Formula  Symmetry  System  Functional  Remark  Result
SrO3  Aea2  CB electrons  HSE06+SOC  -  absolute Seebeck coefficient S(T = 900 K) at doping level N = 1e+18 cm⁻³ -676 μV/K; absolute Seebeck coefficient S(T = 900 K) at doping level N = 1e+19 cm⁻³ -479 μV/K; absolute Seebeck coefficient S(T = 900 K) at doping level N = 1e+20 cm⁻³ -286 μV/K; absolute Seebeck coefficient S(T = 900 K) at doping level N = 1e+21 cm⁻³ -136 μV/K
V2MoCu  P4/mmm  -  HSE12s  -  density of states within about 0.2 eV of the Fermi energy 0.553 states/eV per atom; average v_F 3.923 10⁵ m/s
Cs6RbKHg4P4  Cm  -  PBEsol  -  D_calc 4.169 g/cm3; average distance from each atom to its closest neighbor 2.940 angstrom; a-axis length 10.85 angstrom; lattice parameter b 16.40 angstrom; lattice parameter c 8.883 angstrom; angle β between the conventional lattice vectors a and c 111.3 deg
PbUF6  Fm-3m  -  r2SCAN+U  -  U-site μ_spin magnitude (incl. SOC) 1.57 μ_B; net spin magnetisation including spin-orbit coupling 1.90 μB per formula unit
Ti4Ru2NiAl9  P4mm  -  PBEsol  -  density of states within about 0.4 eV of the Fermi energy 0.693 states/eV per atom; Hill-averaged shear modulus G_H 68.89 GPa; Young's modulus E in the Hill approximation 177.4 GPa; elastic stiffness constant C11 210.9 GPa; elastic stiffness constant C12 94.19 GPa; elastic stiffness constant C13 114.4 GPa
C20H22AuF6N2O6Sb  P-1  -  r2SCAN+rVV10  -  E_form -0.49 eV per atom
La2RhSe  R-3m  -  r2SCAN+rVV10  -  interband part of Im ε(ω) at a photon energy of 3 eV 13; interband part of Im ε(ω) at a photon energy of 5 eV 10
RhAu6Zn12  R-3m  -  r2SCAN  -  lightness (L*) 87; a* (CIELAB colour) -2; CIELAB b* 2; chroma in the CIE L*a*b* colour space 3
KBaHg6(30-31) surface  P-6m2  -  r2SCAN  -  surface formation energy 0.36 J/m^2
YAg2Sn2  P4/nmm  -  r2SCAN  -  hyperbolic bandwidth 0.25 eV; average interband ε₂ between 800 and 2500 nm 29
high-pressure clinoenstatite (MgSiO3)  -  Mg 2p core-level photoemission, reference: magnesium, in space group 194  r2SCAN  -  binding energy relative to the valence band maximum 48.27 eV; core-level shift (CLS) -1.23 eV; core-level binding energy shift due to initial-state effects -3.86 eV; core-hole screening contribution to the binding energy shift 2.63 eV
Ni6AlGe  P4/mmm  -  r2SCAN  -  density of states at the Fermi energy 0.66 per eV per atom
Ti(11-20)–monolayer phosphorene interface  -  -  r2SCAN+rVV10 with HSE06 band edges  the sheet didn't stay whole; this method failed a lab check: a barrier's change between two contacts, against spectra  barrier height Φ_Bn 1.40 eV; barrier height Φ_Bp 0.113 eV
Sr3Al2Ge2  Immm  dilute Au impurity  r2SCAN  it replaces Al  dissolution enthalpy under solute-saturated conditions 0.12 eV; volume change ΔV 2.5 Å³ per solute atom
Ag2ZnSiSe4  I-4  -  PBEsol  -  elastic stiffness constant C13 53.48 GPa; elastic stiffness constant C33 71.15 GPa; elastic stiffness constant C44 20.56 GPa; Poisson's ratio (Hill) 0.371; longitudinal wave speed c_L in a polycrystal 3.921 km/s; polycrystalline transverse sound velocity 1.777 km/s
K8TiP4  Fd-3m  -  r2SCAN+rVV10  -  E_form -0.58 eV per atom
RbMnTiSe3  P21/m  -  r2SCAN+rVV10  -  magnetic moment per atom 0.00 μB/atom
KNb3O8  Cmcm  titanium incorporated on the niobium sublattice, 4c (0, 0.76, 0.25)  r2SCAN with HSE06 band edges  -  number of unpaired spins in charge state +2 1; number of unpaired spins in charge state +1 0.00; number of unpaired spins in charge state -1 0.00
melt-quenched amorphous Sb39Ge22Te39  -  -  r2SCAN+rVV10  a learned potential made the glass  material density 5.835 g/cm3; elastic modulus 27.876 GPa; average coordination number 2.967; bond length (mean) 2.800 angstrom; formation energy E_f 0.071 eV per atom
ZrOsSi  Pnma  -  r2SCAN  -  density of states at the Fermi energy 0.13 per eV per atom
Cs3Sn2(SO4)2Cl3  C2/m  -  r2SCAN  -  hole effective mass along b 0.42 m₀; hole effective mass along [001] 6.0 m₀
GaCl2I  P-1  at 0.5 GPa  r2SCAN+D3(BJ)  -  lowest ω_opt(Γ) (< 0 if imaginary) 39.11 cm^-1
PtGa3  Cmcm  (150) surface  r2SCAN  -  work function Φ 4.35 eV
TiNiP  P2_1/m  -  r2SCAN  -  bare conduction-electron plasma energy E_p 1.74 eV; smallest principal value of unscreened ħω_p 1.61 eV; position of the lowest plasmon resonance 20.87 eV; solar absorptance at zero transmittance 48 %; daylight transmission at 10 nm thickness 21 %; hyperbolic bandwidth 0.00 eV
Zr2BiSb  P6_3/mmc  -  r2SCAN+rVV10  -  interband part of Im ε(ω) at a photon energy of 3 eV 16; interband part of Im ε(ω) at a photon energy of 5 eV 9.0
Cu6AuSi  P-6m2  -  r2SCAN  -  absorption cross section per unit volume of a small sphere in water from 400 to 700 nm 19 μm²/μm³; absorption cross section per unit volume of a small sphere in water from 700 to 1350 nm 2.5 μm²/μm³
Ba2SrTe3  Immm  -  r2SCAN+SOC  -  spin splitting of the valence band 0.00 meV; valence-band linear Rashba/Dresselhaus spin-splitting coefficient 0.00 eV Å; conduction band spin-splitting energy 0.00 meV; k-linear conduction-band spin-splitting coefficient 0.00 eV Å
LiBC  P6_3/mmc  -  r2SCAN  -  a-axis lattice thermal conductivity at 300 K (r2SCAN, phonon BTE) 129.39 W/m-K; phonon thermal conductivity along b at 300 K from r²SCAN Boltzmann transport calculations 129.39 W/m-K; c-axis phonon thermal conductivity κ_ph at T = 300 K (Boltzmann transport equation, r²SCAN meta-GGA) 27.11 W/m-K; phonon MFP at 50% of cumulative κ_L at 300 K from the Boltzmann transport equation with r2SCAN 40.9 nm; average LTC at 300 K excluding isotope scattering, from r2SCAN Boltzmann transport calculations 108.19 W/m-K; r2SCAN BTE 4ph share of heat-carrying phonon scattering at T = 300 K 11.0 %
TiRhCuGa  F-43m  +1.2% biaxial strain in the (111) plane  HSE06  without LO-TO splitting  ω_max(Γ) 242 cm^-1
Cu2HgSnSeS3  Cm  -  r2SCAN  -  elastic shear modulus 23.7 GPa; Young's modulus E 63.6 GPa; negative ratio of transverse to axial strain 0.34; D_calc 5.83 g/cm3; bulk modulus B 68.0 GPa; A^U 0.89
LiNi3AlO5  Cm  -  HSE06  -  computed smallest direct band-gap energy E_g,dir 5.10 eV; D_calc 5.57 g/cm3; formation energy with respect to competing phases 38 meV per atom
MgGaAlS4  I-4  -  r2SCAN  -  maximum phonon frequency 490 cm^-1; highest zone-centre LO frequency 490 cm^-1; mean phonon frequency 257 cm^-1; Debye temperature from the mean lattice vibrational frequency 493 K; width of the widest forbidden frequency range between phonon bands 9 cm^-1; vibrational zero-point energy 47.8 meV per atom